First-principles data

With r²SCAN+rVV10, we obtain for rhombohedral AuHg3Br (R-3m) a wavelength at the reflectance minimum of 610 nm and a dip reflectivity R_dip of 36 %.